DFT results

Experiment gives Mn3C (Pnma) a standard entropy of 99 J/(mol K) (orthorhombic, 298 K). We ran r²SCAN on Mn3C (Pnma) and found that its vibrational entropy at 50 K is 4.0 J/(mol K), its vibrational entropy at 100 K is 21.2 J/(mol K), its vibrational entropy at 200 K is 61.2 J/(mol K), its vibrational entropy at 298 K is 92.8 J/(mol K), its vibrational entropy at 600 K is 156.8 J/(mol K) and its vibrational entropy at 1000 K is 206.4 J/(mol K).
We ran r²SCAN on MgRhAl11 (C2/m) and found that its E_hull is 89 meV atom⁻¹, its atomisation energy per atom is 3.72 eV atom⁻¹, its density of states at the Fermi energy is 0.38 per eV per atom, its γ_band is 11.6 mJ/(mol K²) and its mass per unit volume is 3.28 g/cc.
We ran r²SCAN on Sr3AuAl3Si2 (P-62m) and found that its E_hull is 89 meV atom⁻¹, its atomisation energy per atom is 3.67 eV atom⁻¹, its density of states at the Fermi energy is 0.15 per eV per atom, its γ_band is 3.15 mJ/(mol K²), its mass per unit volume is 4.80 g/cc and its energy of formation including the spin-orbit interaction is -0.470 eV atom⁻¹.
We ran r²SCAN+rVV10 on Ba2SeF2 (I4/mmm) and found that its vibrational entropy at 50 K is 24.5 J/(mol K), its vibrational entropy at 100 K is 69.0 J/(mol K), its vibrational entropy at 200 K is 137.0 J/(mol K), its vibrational entropy at 298 K is 182.5 J/(mol K), its vibrational entropy at 600 K is 267.0 J/(mol K) and its vibrational entropy at 1000 K is 330.5 J/(mol K).
We ran PBEsol+DMFT on Ca3RhCu (P21/m) and found that its electronic heat capacity coefficient is 3.450 mJ/(mol K²).
When Sc5MgAg3 (P6_3/mcm) is calculated with r²SCAN, the E_hull is 63 meV atom⁻¹, the atomisation energy per atom is 3.52 eV atom⁻¹, the density of states at the Fermi energy is 1.18 per eV per atom, the γ_band is 25.02 mJ/(mol K²) and the mass per unit volume is 4.98 g/cc.
We ran r²SCAN on EuRhGeH (P4/nmm) and found that its E_hull is 0.0 meV atom⁻¹, its atomisation energy per atom is 4.29 eV atom⁻¹, its density of states at the Fermi energy is 0.71 per eV per atom, its γ_band is 6.72 mJ/(mol K²) and its mass per unit volume is 8.13 g/cc.
When Ba2ScAs2 (Ibam) is calculated with r²SCAN+rVV10, the E_hull is 35 meV atom⁻¹, the atomisation energy per atom is 4.28 eV atom⁻¹, the density of states at the Fermi energy is 0.41 per eV per atom, the γ_band is 4.90 mJ/(mol K²) and the mass per unit volume is 4.85 g/cc.
When TiNbCo5Pt (Pmm2) is calculated with PBEsol+DMFT, the electronic heat capacity coefficient is 24.424 mJ/(mol K²).
We ran r²SCAN on IrCu6Zn10 (P-31m) and found that its E_hull is 102 meV atom⁻¹, its atomisation energy per atom is 2.72 eV atom⁻¹, its density of states at the Fermi energy is 0.31 per eV per atom, its γ_band is 12.2 mJ/(mol K²), its mass per unit volume is 9.11 g/cc and its energy of formation including the spin-orbit interaction is -0.056 eV atom⁻¹.
We ran r²SCAN on BaMgZn2Al2 (P-3m1) and found that its E_hull is 32 meV atom⁻¹, its atomisation energy per atom is 2.53 eV atom⁻¹, its density of states at the Fermi energy is 0.44 per eV per atom, its γ_band is 6.18 mJ/(mol K²) and its mass per unit volume is 4.19 g/cc.
When Ta3CrGa2C2 (P3m1) is calculated with r²SCAN, the E_hull is 65 meV atom⁻¹, the atomisation energy per atom is 6.48 eV atom⁻¹, the density of states at the Fermi energy is 0.36 per eV per atom, the γ_band is 6.72 mJ/(mol K²), the mass per unit volume is 11.49 g/cc and the energy of formation including the spin-orbit interaction is -0.449 eV atom⁻¹.